* Co2PdPt3 intermetallic (P-3m1): r2SCAN + SOC magnetic anisotropy constant 8.07 MJ/m³, magnetic anisotropy energy 2.1 meV per magnetic atom
* MnPd4In3 intermetallic (P4/mmm): r2SCAN + SOC magnetic anisotropy constant -0.082 MJ/m³, magnetic anisotropy energy -0.069 meV per magnetic atom, spin magnetisation 0.37 T
* K2Mn(SO4)2·2H2O (P-1): r2SCAN + SOC magnetic anisotropy constant 0.012 MJ/m³, magnetic anisotropy energy 0.017 meV per magnetic atom
* 1T-manganese diselenide: r2SCAN + SOC magnetic anisotropy constant 1.75 MJ/m³, magnetic anisotropy energy 0.68 meV per magnetic atom, magnetic anisotropy field 7.8 T, magnetic hardness parameter 2.63, bound on the energy product 63 kJ/m³, spin magnetisation 0.56 T [expt.: MnSe2 (P-3m1): saturation moment per atom = 1.3 μB (monolayer, film, approximate, MBE-grown on GaSe-seeded GaAs)]
* LiBa2Fe2N3 (lithium barium iron nitride) (C2/c): r2SCAN + SOC magnetic anisotropy constant 0.054 MJ/m³, magnetic anisotropy energy 0.023 meV per magnetic atom
* NbFeIrAl intermetallic (F-43m): r2SCAN + SOC magnetic anisotropy constant -2.96 MJ/m³, magnetic anisotropy energy -1.1 meV per magnetic atom
* ZrMnPt2 intermetallic (I4/mmm): r2SCAN + SOC magnetic anisotropy constant -3.58 MJ/m³, magnetic anisotropy energy -1.5 meV per magnetic atom
* Ti2MnCoPt2Al2 (P-4m2): r2SCAN + SOC magnetic anisotropy constant -0.89 MJ/m³, magnetic anisotropy energy -0.61 meV per magnetic atom
* MnCuZnGa intermetallic (Pmmm): r2SCAN + SOC magnetic anisotropy constant 0.54 MJ/m³, magnetic anisotropy energy 0.18 meV per magnetic atom
* WFeRhIr (I-4m2): r2SCAN + SOC magnetic anisotropy constant 2.64 MJ/m³, magnetic anisotropy energy 0.92 meV per magnetic atom, magnetic anisotropy field 11 T, magnetic hardness parameter 3.12, bound on the energy product 68 kJ/m³, spin magnetisation 0.58 T
* Fe5Ni4 intermetallic (I4/mmm): r2SCAN + SOC magnetic anisotropy constant -0.93 MJ/m³, magnetic anisotropy energy -0.066 meV per magnetic atom, spin magnetisation 1.95 T
* FeNi2Au intermetallic (Pmmm): r2SCAN + SOC magnetic anisotropy constant 0.70 MJ/m³, magnetic anisotropy energy 0.074 meV per magnetic atom, magnetic anisotropy field 1.7 T, magnetic hardness parameter 0.91, bound on the energy product 212 kJ/m³, spin magnetisation 1.03 T